Calculated properties

compound	space group	system	theory	remark	result
InScTe3	Cmc21, No. 36	-	r²SCAN+rVV10	-	CBM effective mass 0.52 m0
SnAu3Y4	Pmm2, No. 25	-	r2SCAN meta-GGA	-	density of electronic states at ε_F 0.65 per eV per atom
CdBiI	P21/m, No. 11	-	r²SCAN+rVV10	-	V_zz(I) -4.52 ×10²¹ V/m²; asymmetry parameter of the electric field gradient at I 0.83; magnitude of C_Q(I) 75.2 MHz; highest nuclear quadrupole resonance frequency of iodine 20.5 MHz
C24H26CuO4	P-1	-	r²SCAN+rVV10 shifted to the HSE06 gap	-	n(589 nm) at 28° from the a axis 1.69; n (λ = 589 nm, E at 43° to c) 1.73; refractive index for 589 nm light polarised at an angle of 39° to the b-axis 1.87
Sn4MgPr2	Pnma, No. 62	-	GGA-PBEsol	-	E_f -0.58 eV atom⁻¹
Al2Ga2B3N7	R3m, No. 160	-	MACE-MPA-0 (machine-learned potential)	-	bulk modulus 237 GPa
Mo2Lu2C3	C2/m, No. 12	+1.5% biaxial strain in the (001) plane, other dimensions held	PET-OMat-S (machine-learned potential)	-	elastic strain energy 7.959 meV per atom; avg. in-plane stress (+ = tension) 5.782 GPa
Ba2PdZn3	Fmmm	-	r2SCAN meta-GGA	-	maximum ρλ over the transport axes 21.8 ×10⁻¹⁶ Ω m²
TlLiCl4	C2/m, No. 12	2D sheet, 1 layer	r²SCAN+D3(BJ)	-	energy of cleavage 0.19 J m-2
KAgZrF6	P312	-	HSE06 hybrid DFT	-	computed direct band gap 5.44 eV; computed electronic band gap E_g with SOC included 5.31 eV
AlMnHf	Imma, No. 74	double counting: fixed, bands: pbesol, kelvin: 600	PBEsol+DMFT at 600 K with a fixed double counting	-	magnetic-ion contribution to the states at the poorer edge of the DMFT gap (0 if there is no gap or a wide band sets it) 0.00 %
MgCdSi2As4	I-4	electrons	HSE06+SOC	-	thermopower at 600 K for a doping level of 1e+18 cm⁻³ -492 μV K⁻¹; thermopower at 600 K for a doping level of 1e+19 cm⁻³ -301 μV K⁻¹; thermopower at 600 K for a doping level of 1e+20 cm⁻³ -160 μV K⁻¹; thermopower at 600 K for a doping level of 1e+21 cm⁻³ -78 μV K⁻¹
8H-zinc(II) sulfide	P63mc, No. 186	S vacancy (V_S), site 2b at 1/3 2/3 0.47	r²SCAN with HSE06 band edges	further charges may be stable	no-phonon line energy for hole trapping by the defect in charge state +1 2.04 eV; relaxation energy E_rel (hole capture, initial charge +1) 1.12 eV; average phonon energy for hole capture in charge state +1 19 meV; lower-bound Huang-Rhys factor for capture of a hole by the defect with charge +1 60.4; classical hole capture barrier from the configuration coordinate diagram (initial charge +1) 0.19 eV; photoluminescence peak energy for radiative recombination of a valence-band hole with the defect in charge state +1 0.92 eV
Sn2ScLiO6	R3, No. 146	-	PET-OMat-S (machine-learned potential)	-	wavenumber of the lowest-lying optical phonon at the Brillouin zone centre (negative if imaginary) 148.8 1/cm
tetrafluorobenzene (C6H2F4)	C2/c, No. 15	-	r²SCAN+rVV10	-	volume per atom 10.6 A^3/atom
Cr3C2 (100)/rhombohedral CuAlO2 (01-12) junction	-	-	r²SCAN+rVV10	this method failed a lab check: work of separation	ideal work of separation (W_sep) 2.28 J m-2